LAK gives Sn substituting for Al (13-fold site) in Zr5Al4 [P63/mcm] (1 in 16) a density of states within about 0.4 eV of the Fermi level of 0.766 states/eV per atom.
HSE06 gives Zr2VMo3N6 (zirconium vanadium molybdenum nitride) [No. 149] a density of states within about 0.4 eV of the Fermi level of 0.250 states/eV per atom.
vdW-DF2 predicts that Vac_N⁰ (site 1 of 3) in Zr4VC2N3 [No. 44] (cell size N_atoms = 30) has a density of states within about 0.4 eV of the Fermi level of 0.407 states/eV per atom.
r²SCAN-L gives Hf5Si3 (hafnium silicide) [No. 193] a density of states within about 0.4 eV of the Fermi level of 0.483 states/eV per atom.
PBEsol+SOC predicts that kotulskite (PdTe) [No. 194] has a density of states within about 0.4 eV of the Fermi level of 0.537 states/eV per atom.
TM predicts that Sr3Ag2Zn2P4 [P-3m1] has a density of states within about 0.4 eV of the Fermi level of 0.102 states/eV per atom.
MS-B86bl predicts that the Co-Ni-Cu compound Co4Ni3Cu3 [No. 156] has a density of states within about 0.4 eV of the Fermi level of 0.801 states/eV per atom, a spin polarisation near the Fermi level of -59.85 % and a largest spin moment on one atom of 1.834 μB.
BEEF-vdW predicts that the Mg-La-Y compound Mg3La4Y [No. 123] has a density of states within about 0.4 eV of the Fermi level of 1.293 states/eV per atom.